Calculated properties

InCdPS(11-20) surface (space group R3m, no. 160) (4.1 Å film) was studied in TASK, where its surface ionization energy equals 5.95 eV.
Within r²SCAN, V4Pd (space group Fmmm) is found to have a volume of 13.6 Å³/atom.
Within r²SCAN, RhIrB2O6 (space group R-3, no. 148) is found to have a bulk modulus of 237 GPa.
Within r²SCAN, AgAsS (space group Pnma) is found to have a mean electron mass of 0.29 m_e.
Within MACE-MPA-0 (machine-learned potential), ZnMgSiGeO6 (space group Cm, no. 8) is found to have a highest zone-centre vibration of the computed cell of 733.7 cm⁻¹.
GaInTe3(001) surface (space group P2_1/c, no. 14) (22.1 Å film) was studied in HSE06, where its surface ionization energy equals 5.56 eV.
Sr3Mg4Ge4 (space group Immm) was studied in r2SCAN+rVV10, where its net moment equals 0.00 μB/atom.
La4O4TeS (space group Cmmm) (+1.6% biaxial strain in the (100) plane) was studied in B3PW91, where its calculated band gap equals 3.62 eV.